Computed values

With DFT (r2SCAN), we obtain for Sc3PS2 (#71) an elastic modulus c44 of 51.4 GPa, an elastic modulus c55 of 96.3 GPa and an elastic modulus c66 of 51.6 GPa. With hybrid DFT (HSE06), we obtain for Ca3Mg3La4 (P2/m) (remark: doubtful: the cells may differ in a second way, such as a distortion that only some of them made, so their differences needn't come from the stated change) an atomic volume of 35 Å^3/atom. Calculations on the (100) facet of Ta4C3N (#221) (terminated by Ta2C2 over Ta2CN and, on the other side, terminated by Ta2CN over Ta2C2) with DFT (r2SCAN) yield a mean E_surf of 1.57 J/m² and a half the trace of the mean surface stress tensor (tensile positive) of 4.4 N/m. With HSE06 with spin–orbit coupling, we obtain for In0.5Ga0.5As0.9375Sb0.0625/GaAs0.625Sb0.375 on InP(001) a CBM of the second layer relative to the first layer of 0.338 eV, a VBM of the first layer relative to the second layer of -0.263 eV, a calculated band gap Eg of the first layer of 0.562 eV and a calculated band gap Eg of the second layer of 0.637 eV. With r²SCAN+U, we obtain for NiTi2O2(PO4)2 (P21/c) an average self-force constant of Ni of 205 N/m, an average self-force constant of Ti of 426 N/m, an average self-force constant of P of 994 N/m and an average self-force constant of O of 333 N/m. With hybrid DFT (HSE06), we obtain for K2Cr2HAsO10 (#145) a calculated fundamental gap including spin–orbit effects of 4.39 eV. Calculations on V3WIr4 (#65) with DFT (r2SCAN) yield a compression modulus of 306 GPa. With r²SCAN+rVV10, we obtain for a film of ZrN(100) (Fm-3m) on CdSe(11-20) (P63mc) a shortest interatomic distance across the interface of 2.80 angstrom and a dipole potential step across the interface of -2.31 eV. Calculations on Co3(PO4)2·8H2O (#12) with r²SCAN+U+rVV10 yield a density of states effective mass of holes of 7.9 mₑ, a hole effective density of states (Nv) at room temperature of 5.5e+20 cm^-3, a valence-band separation Ev1 − Ev2 within the VBM spin channel of 0.32 eV and an energy separation between the spin-up and spin-down valence-band maxima of 0.40 eV. With r²SCAN with HSE06 band edges, we obtain for N on S's site in CdBeS2 (Pna21) (site 4a at 0.05 0.6 0.66) an unpaired-spin count for q = +1 of 0.00, an unpaired-spin count for q = 0 of 1 and an unpaired-spin count for q = -1 of 0.00. With HSE06 with r²SCAN's spin-orbit shift, we obtain for ZnPS3 on In2Se3-up a calculated band gap Eg of the bottom layer of 1.50 eV and a calculated band gap Eg of the top layer of 3.43 eV. With DFT (r2SCAN), we obtain for Cs2Tl3AgF12 (#166) an electric field gradient (EFG) Vzz at cesium nuclei of 2.36 ×10²¹ V/m², a cesium electric field gradient (EFG) asymmetry parameter of 0.00, a magnitude of the Cs quadrupole coupling constant of 0.196 MHz, a highest Cs NQR frequency of 0.042 MHz, an electric field gradient (EFG) Vzz at thallium nuclei of -22.8 ×10²¹ V/m² and a thallium electric field gradient (EFG) asymmetry parameter of 0.67. Calculations on La12Co6Te (#204) with r²SCAN+DMFT at 600 K with a fixed double counting, paramagnetic yield a gap in the paramagnetic DMFT spectral function of 0.0 eV, a DMFT mass renormalization of 1.13, a Sommerfeld parameter γ per f.u. in dynamical mean-field theory (DMFT) of 68.6 mJ/(mol K²), a maximum root-mean-square z component of the instantaneous local moment in DMFT of 1.40 μ_B and a largest long-lived local moment of the paramagnet along a single axis from dynamical mean-field theory of 0.15 μ_B. With DFT (LDA), we obtain for beta-NiMn a total magnetic moment per atom of 2.2 Bohr magnetons per atom. Calculations on BaSrCuO2Se (I4/mmm) (+1.5% biaxial strain in the (001) plane, other dimensions held) with PBEsol+DMFT yield a highest long-lived on-site d-electron moment in the paramagnetic (PM) phase of 0.010 μ_B, a maximum short-time (τ = 0) d-shell moment of 0.305 μ_B and a quasiparticle mass enhancement 1/Z of 1.001. With DFT (r2SCAN), we obtain for YRh2Ge2 (#139) an ε1 at 633 nm of -0.62 and an imaginary part of the dielectric function at 633 nm of 16. With r²SCAN with HSE06 band edges, we obtain for interstitial hydrogen (H_i) in Ba3(AsO4)2 (#166) (in the growth environment that most promotes this defect) a formation energy with the Fermi level at midgap of 0.72 eV. Calculations on Ca6HfO8 (#225) with DFT (r2SCAN) yield a mass-specific heat capacity at room temperature of 0.572 kJ/(kg K). Calculations on interstitial tantalum (Ta_i) in B-Ta2O5 (in the growth environment that most promotes this defect) with r²SCAN with HSE06 band edges (remark: further charges may be stable) yield a formation energy at the VBM for charge state -1 of 6.38 eV. Calculations on amorphous Si49Ta33Mg13Ti5 oxide with hybrid DFT (HSE06) (remark: a learned potential made the glass) yield a calculated band gap including tail states of 4.713 eV. With DFT (r2SCAN), we obtain for ScCo3C (#221) (remark: without LO-TO splitting) a maximum zone-center phonon frequency (no LO-TO splitting) of 614 cm^-1. Calculations on Zr5CuPb3 (#193) with DFT (r2SCAN) yield an average interband ε₂ between 800 and 2500 nm of 27. Calculations on Cr4Ru (#87) with DFT (r2SCAN) yield an average Bader volume per Cr atom of 11.8 Å³ and an average Bader volume per Ru atom of 17.8 Å³. Calculations on CdZnSeS (#156) with DFT (r2SCAN) yield a modulus of rigidity (G) of 22 GPa and an E of 58 GPa.